Calculated properties

With r2SCAN, against HSE06's band edges, we obtain for a sodium-on-calcium substitution (Na(Ca)) in calcium-ferrite-type CaGa₂O₄ in No. 62 a donor ionization energy of 3.95 eV, an acceptor ionisation energy (E_A − E_V) of 1.14 eV and an ionization energy of the deepest defect level, measured from the nearer band edge of 1.14 eV. With r2SCAN+rVV10, against HSE06's band edges, we obtain for Ti on Al's site in In7AlAs8 in F-43m a donor ionization energy of 0.11 eV and an ionization energy of the deepest defect level, measured from the nearer band edge of 0.11 eV. Calculations on interstitial hydrogen (Hᵢ) in BeGeP₂ in No. 33 with r2SCAN, against HSE06's band edges yield a donor ionization energy of 0.52 eV, an acceptor ionisation energy (E_A − E_V) of 0.95 eV, an ionization energy of the deepest defect level, measured from the nearer band edge of 0.52 eV and an E_f(H_i⁺, E_F = E_VBM) of 1.27 eV. Calculations on interstitial magnesium (Mgᵢ) in BaAl₄O₇ in No. 62 with r2SCAN, against HSE06's band edges yield a donor ionization energy of 0.21 eV and an ionization energy of the deepest defect level, measured from the nearer band edge of 1.13 eV. With a hydrogen-like model (on r2SCAN's band mass), we obtain for interstitial sodium (Naᵢ) in 14H-SiC (remark: a hydrogen-like estimate) a donor ionization energy of 0.07 eV and an ionization energy of the deepest defect level, measured from the nearer band edge of 0.07 eV. With r2SCAN, against HSE06's band edges, we obtain for interstitial silver (Agᵢ) in orthorhombic CaZrO₃ a donor ionization energy of 0.99 eV, an acceptor ionisation energy (E_A − E_V) of 4.65 eV and an ionization energy of the deepest defect level, measured from the nearer band edge of 1.58 eV. With r2SCAN, against HSE06's band edges, we obtain for N on O's site in MgO in Fm-3m a donor ionization energy of 5.30 eV, an acceptor ionisation energy (E_A − E_V) of 2.63 eV and an ionization energy of the deepest defect level, measured from the nearer band edge of 2.63 eV. With r2SCAN+rVV10, against HSE06's band edges, we obtain for interstitial H in Ga2TeSe in R3m a donor ionization energy of 0.83 eV, an acceptor ionisation energy (E_A − E_V) of 0.39 eV, an ionization energy of the deepest defect level, measured from the nearer band edge of 0.39 eV and an E_f(H_i⁺, E_F = E_VBM) of 1.30 eV. Calculations on P on S's site in Ba3SiS5 in Pnma with r2SCAN+rVV10, against HSE06's band edges yield a donor ionization energy of 2.26 eV, an acceptor ionisation energy (E_A − E_V) of 1.56 eV and an ionization energy of the deepest defect level, measured from the nearer band edge of 1.56 eV. With r2SCAN, against HSE06's band edges, we obtain for an antimony-on-fluorine substitution (Sb(F)) in MgF₂ in No. 205 a donor ionization energy of 2.84 eV, an acceptor ionisation energy (E_A − E_V) of 7.13 eV and an ionization energy of the deepest defect level, measured from the nearer band edge of 4.30 eV. Calculations on interstitial chlorine (Clᵢ) in Cu₂CdGeTe₂Se₂ in No. 5 with r2SCAN+rVV10, against HSE06's band edges yield a donor ionization energy of 0.48 eV, an acceptor ionisation energy (E_A − E_V) of 0.72 eV and an ionization energy of the deepest defect level, measured from the nearer band edge of 0.30 eV.